Computed values

crystal, space group, system, functional, remark, result
LaIrO₄, P2₁/c, -, DFT-r2SCAN, -, computed band gap in the presence of spin-orbit coupling 0.00 eV
La₂ZnMnO₆, P2₁/c, evaluated at temperature T = 300 K, r2SCAN+U, -, frequency below which phonons contribute 50% of κL in 100 nm grains 66 cm-1; frequency below which phonons contribute 90% of κL in 100 nm grains 269 cm-1
C10H10ClN3O2S, P-1, -, r2SCAN+rVV10, -, formation energy from the elements -0.10 eV atom⁻¹
CaMgPd2Ge2, P-3m1, -, DFT-r2SCAN, -, Pd–Ge nearest-neighbor distance 2.52 Å; Mg–Pd nearest-neighbor distance 2.77 Å; Ca–Ge nearest-neighbor distance 3.18 Å
B3 MgS, -, "Sᵢ×, periodic cell with 54 atoms", DFT-HSE06, -, computed largest energy gap near the Fermi level 3.773 eV; computed energy separation between the highest filled and lowest empty states 3.773 eV
Li₂UN₂, P3̄m1, -, DFT-PBEsol, -, DOS within ~0.4 eV of EF 0.842 states/eV per atom; spin polarization ratio near the Fermi energy 50.65 %; largest on-site spin moment 1.250 μB
Pr6MoO12, R-3, -, r2SCAN shifted to the HSE06 gap, 4f levels left out, "E_onset (direct absorption, α = 1/μm) 3.57 eV; computed offset of the absorption onset above the band gap 0.06 eV; E_onset (direct absorption, α = 10/μm) 4.02 eV; absorption coefficient at 589 nm from direct transitions 0.00 per μm; limiting efficiency of a 0.5-micrometre-thick solar cell based on the direct absorption spectrum 1.0 %"
Na7Co2O6, C2/c, -, HSEsol, -, computed Eg^dir 2.29 eV
Ca₂PdSi₂, C2/m, -, DFT-r2SCAN, -, "plasma energy ħω_p 3.36 eV; root mean square (RMS) electron velocity on the Fermi surface 4.78 ×10⁵ m/s; ρλ 22.2 ×10⁻¹⁶ Ω m²; min. plasma freq. 2.12 eV; ωp,max 3.98 eV; product of resistivity and electron mean free path along the most favourable axis 16.0 ×10⁻¹⁶ Ω m²"
ScSi₃, Cmcm, -, DFT-r2SCAN, -, ρ (I ∥ a) at 300 K 16 μΩ-cm; b-axis resistivity at 300 K 39 μΩ-cm; electrical resistivity along the c axis at 300 K 15 μΩ-cm
ordered Ba₀.₅Sr₀.₅Te₂, P4/nbm, -, r2SCAN+rVV10, -, electron eff. mass (ab plane) 0.33 m_e; me* along c 2.1 m_e
Y₃AlS₆, Cmc2₁, -, DFT-r2SCAN, -, vibrational frequency with the highest IR intensity 455 cm-1; maximum IR mode intensity 474 km/mol; total integrated IR intensity 5087 km/mol; highest polar LO phonon frequency 484 cm-1